## ordered ZnTe₀.₅S₀.₅ in Cm, no. 8
r²SCAN results
mean Zn Bader volume: 15.0 Å³
mean Te Bader volume: 37.5 Å³
mean S Bader volume: 27.5 Å³

## Ba3Ta2O7 in I4/mmm
r²SCAN results
rms vibrational amplitude of barium in the c direction at 298 K: 0.074 Å
r.m.s. amplitude of thermal vibration of Ba transverse to the c-axis at T = 298 K: 0.081 Å
rms vibrational amplitude of tantalum in the c direction at 298 K: 0.056 Å
r.m.s. amplitude of thermal vibration of Ta transverse to the c-axis at T = 298 K: 0.052 Å
rms vibrational amplitude of oxygen in the c direction at 298 K: 0.077 Å
r.m.s. amplitude of thermal vibration of O transverse to the c-axis at T = 298 K: 0.082 Å

## CaB₄O₇ (calcium tetraborate) in Pmn2₁, no. 31
G0W0@r2SCAN results
computed minimum direct gap minus fundamental gap from G0W0, excluding exciton binding: 0.38 eV

## Ca2AuSb in Fm-3m, Ca vacancy
HSE results
E(−1/0) - E_VBM: 0.00 eV
E_CBM - E(−1/0): 0.36 eV
E(−2/−1) - E_VBM: 0.00 eV
E_CBM - E(−2/−1): 0.36 eV

## LiTlPb₂Cl₆ in R3, no. 146
r2SCAN+rVV10 results
ab-plane effective electron mass: 1.4 m_0
electron mass parallel to the c-axis: 1.6 m_0

## bixbyite yttria, Ge–Ca complex (Ge_Y–Ca_Y)
r²SCAN results
pair binding energy (positive if bound) for Ca_Y′ + Ge_Y• ⇌ (Ca_Y-Ge_Y)×: 0.41 eV
pair binding energy (positive if bound) for Ca_Y′ + Ge_Y′ ⇌ (Ca_Y-Ge_Y)′′: -0.17 eV

## Fe2O2(TeO3) in P21/c, at 300 K
r2SCAN+U results
a-axis lattice thermal conductivity of a single 100 nm grain: 2.9 W/m·K
single-grain lattice thermal conductivity κ_l (b axis, 100 nm grain): 3.0 W/m·K
intragrain lattice thermal conductivity along c for a grain size of 100 nm: 2.9 W/m·K

## α-magnesium silver antimonide, Sb vacancy (V_Sb), in the growth that favours it most
r2SCAN with HSE06 band edges results
remark: further charges may be stable
formation energy at the VBM for charge state +1: 1.50 eV
formation energy at the VBM for charge state 0: 1.79 eV

## AlB2PAs2 in Imm2, -2% uniaxial strain along [010]
Hartree-Fock results
computed band gap: 6.92 eV

## GaGeS in R-3m, no. 166, at 300 K
r2SCAN+rVV10 results
median free path of the heat carriers: 66 nm
median speed of heat-carrying phonons: 2.3 km s⁻¹
κ-weighted median phonon relaxation time: 29 ps

## Rb2CrPu3O12 in C2/m
r²SCAN results
size of the spin moment per chromium atom with spin-orbit interaction included: 2.15 μB
total spin magnetic moment with spin-orbit coupling: 7.71 μB per formula unit

## Li₂InICl₂ in I-42m, no. 121
HSE results
computed band gap: 3.39 eV